Simulation summary

r²SCAN+rVV10 gives CsAsH2 (Amm2) a cell volume V of 182.8 Å³, a number of formula units Z of 2 and a volume per atom of 22.85 Å³.
PET-OMat-S (machine-learned potential) predicts that IrPd7Ge2Si6 (Pm) has a cell volume V of 246.1 Å³, a number of formula units Z of 1 and a volume per atom of 15.38 Å³.
DFT-HSE06 predicts that GaAlP₂ (P3m1, no. 156) has a cell volume V of 245.6 Å³, a number of formula units Z of 3 and a volume per atom of 20.47 Å³.
PBE+D3(BJ) gives Bi₂InSbTe₃Se₃ (Cm, no. 8) a cell volume V of 598.1 Å³, a number of atoms in the cell of 20 and a volume per atom of 29.90 Å³.